Calculated properties

HSE06 predicts that Al2GaInO6 in #15 has a high-frequency dielectric constant ε∞ of 3.21, an optical index n of 1.79, a n_max − n_min of 0.102, a reflectance R (hν < Eg) of 0.080 and an electronic contribution to the polarizability of 11.7 Å³ per formula unit.